DFT results

amorphous In80Ga20 oxide was studied in r²SCAN+rVV10 (remark: a learned potential made the glass), where its constant-volume specific heat (harmonic approximation, 500 K) equals 0.436 J/(g K) and its constant-volume specific heat (harmonic approximation, 600 K) equals 0.449 J/(g K). Within r²SCAN+rVV10 with HSE06 band edges, a N-for-S substitution (N_S) in rhombohedral CsPrS2 (cesium praseodymium sulfide) (R-3m) (in the growth that favours it most) (remark: further charges may be stable) is found to have a formation energy (EF = Eg/2) of 1.60 eV.